PbZn₂Te₃ [No. 44] by DFT (PBEsol) -> lowest optical phonon at the zone centre (negative if imaginary) 23.81 cm⁻¹, mean electronic relative permittivity 9.926, long-wavelength refractive index (mean over directions) 3.151
wolframite-type iron(III) niobate, T/K = 600 by r2SCAN+U -> cubic forces at classical thermal displacements percent of harmonic 20, four phonon percent of heat carrying phonons scattering 9, tunnelling percent of conductivity 20
Ta2Mn3Co [R-3m] by DFT (r2SCAN) (remark: metallic, and in good metals electrons carry most of the heat) -> bulk over shear modulus 1.45, longitudinal sound speed 5.50 km/s, transverse sound speed 3.30 km/s, mean sound speed 3.65 km/s, Debye temperature 453 K, minimum lattice thermal conductivity 1.2 W/(m K)
Tl₂HgSiSe₄ [No. 121] by DFT (r2SCAN) -> volume 27.7 Å³/atom
ZnHfO3 [R-3c] by the Bethe-Salpeter equation (on r2SCAN's bands) -> binding energy of the lowest singlet exciton by the Bethe-Salpeter equation 0.248 eV, best-polarised oscillator strength of the first bright exciton 2.5 per nm³, total oscillator strength of the first bright exciton 1.65 per nm³, separation of the lowest singlet from the first that isn't dark 0.000 meV, height of the first bright exciton above the lowest singlet 0.000 meV
Mg₃Zn₃S₄Te₂ [No. 156] by hybrid DFT (HSE06) -> calculated band gap 1.12 eV
CuC2N3 [Cmcm] by MACE-MPA-0+D3(BJ) (machine-learned potential) (remark: doubtful: it relaxed to a cell whose proportions differ from the given one's by over 8%) -> lowest optical phonon at the zone centre (negative if imaginary) 31.50 cm⁻¹
PtPd2Ni4 [R3m], no spin by DFT (r2SCAN) (remark: doubtful: it includes the strain energy of another functional's geometry) -> energy relative to the ferromagnetic start 192.9 meV per Ni atom
Rb₂In₂(Te₄O₁₀)(TeO₃)₂ [No. 2] by hybrid DFT (HSE06) -> energy of formation -1.25 eV/atom
K₃Ag₃CdBr₈ [No. 166] by r2SCAN+rVV10 -> electron density of states mass 0.36 m_e, effective density of conduction states at 300 K 5.5e+18 per cm³, distance to the next conduction band 0.97 eV, hole mass 2.4 m_e, hole density of states mass 5.1 m_e, effective density of valence states at 300 K 2.9e+20 per cm³
BaTi4O9 [Pmmn] by DD-r2SCANH with spin-orbit coupling -> calculated band gap 4.96 eV; vs experiment: band gap 3.7 eV
Y₂GeSe [No. 166] by hybrid DFT (HSE06) -> volume 25.0 Å³/atom
SiSSe [No. 14], under uniaxial strain of +2% in the [001] direction by GLLB-SC (remark: doubtful) -> hole mass (harmonic mean over directions) 2.178 m_e
Fm-3m Cu(111) on R-3c InF3(0001) by r2SCAN+rVV10 -> shortest distance across 2.05 Å, interface dipole -1.06 eV
NaB₁₃C₂ [No. 74] by DFT (r2SCAN) -> nearest neighbours (B–C) 1.42 Å, nearest neighbours (B–B) 1.75 Å, nearest neighbours (Na–B) 2.45 Å
Ag₇In₆ [No. 166], (101̄1)-oriented surface, film 14.4 angstroms in thickness by DFT (r2SCAN) -> calculated band gap 0.00 eV
lithium thiogermanate [No. 62] by DFT (r2SCAN) -> energy above hull 0.0 meV/atom, cohesive energy 3.66 eV/atom, density 2.26 g/cm³; vs experiment: density 2.255 g/cm³ (orthorhombic, X-ray density)
F-43m BeTe(110) on P-4m2 AlInP2(100) [zincblende (110)], fit 2 by r2SCAN+rVV10 with HSE06 band edges (remark: not checked against measurements) -> valence offset (film less substrate) 0.38 eV, conduction offset (film less substrate) 0.57 eV
tetragonal bismuth oxyselenide (101) with a cubic niobium-tin(111) overlayer by r2SCAN+rVV10 -> shortest distance across 1.86 Å
C10H6N2O4S2 [P21/c] by hybrid DFT (HSE06) -> calculated least direct gap 1.82 eV, calculated band gap with spin-orbit coupling 1.82 eV
LiGeSbSe₃ [No. 4] by hybrid DFT (HSE06) -> calculated least direct gap 0.71 eV, calculated band gap with spin-orbit coupling 0.64 eV
Sc4SiSe2S [Fmmm] by OFR2 -> density of states within about 0.4 eV of the Fermi level 0.397 states/eV per atom
Hf₀.₉Al₀.₁O₁.₁₉N₀.₅₁/4H-SiC interface by dielectric-dependent PBE0 (remark: a learned potential made the glass) -> calculated insulator gap 4.380 eV
Ba3SiO5 [I4/mcm] by DFT (r2SCAN) -> nearest neighbours (Si–O) 1.64 Å, nearest neighbours (Ba–O) 2.67 Å
Cd₅Zn₂Se₃Te₄ [No. 160] by MACE-MPA-0 (machine-learned potential) -> lowest optical phonon at the zone centre (negative if imaginary) 17.20 cm⁻¹
thallium metavanadate [No. 57] by DFT (r2SCAN) -> mean on site force constant (Tl) 27 N/m, mean on site force constant (V) 763 N/m, mean on site force constant (O) 237 N/m
Ca₂NbBiO₆ [No. 146] by MS2 (remark: doubtful: it includes the strain energy of another functional's geometry) -> energy of formation -2.59 eV/atom
IrNiSe4 [C2/m], sheet, 2 layers by r2SCAN+D3(BJ) -> mean distance to the nearest neighbour 2.404 Å, height between the outermost atoms 7.728 Å, mean spacing of the layers 5.064 Å
NaGaAl2As2Se2 [P-4m2] by DFT (r2SCAN) -> net moment 0.00 μB/atom
Rb2LiIrCl6 [P-3m1] by r2SCAN+rVV10 shifted to the HSE06 gap -> refractive index at 589 nm (across c) 1.84, refractive index at 589 nm (along c) 1.85
Mg₂MnGaN₄ [No. 31] by DFT (r2SCAN) -> electron density of states mass 2.1 m_e, effective density of conduction states at 300 K 7.6e+19 per cm³, distance to the next conduction band of its spin 0.00 eV, distance to the conduction bottom of the other spin 0.75 eV, hole mass 1.6 m_e, hole density of states mass 1.2 m_e
ZnBeO₂ [No. 122], temperature: 300, mass of: Be, mass: 65.4 by Boltzmann equation in PET-MAD, on a structure that the potential relaxed and DFT didn't, with Be's mass set to 65.4 -> share of the lattice thermal conductivity that is tunnelling between modes at 300 K by the Boltzmann equation in a learned potential, with one element's mass changed 1.54 %, share of the heat-carrying phonons' scattering that is by four-phonon collisions at 300 K by the Boltzmann equation in a learned potential, with one element's mass changed 4.8 %, free path beyond which half of the heat is carried at 300 K by the Boltzmann equation in a learned potential, with one element's mass changed 99.1 nm, lattice thermal conductivity along a at 300 K by the Boltzmann equation in a learned potential, with one element's mass changed 27.83 W/(m K), lattice thermal conductivity along b at 300 K by the Boltzmann equation in a learned potential, with one element's mass changed 27.83 W/(m K), lattice thermal conductivity along c at 300 K by the Boltzmann equation in a learned potential, with one element's mass changed 22.40 W/(m K)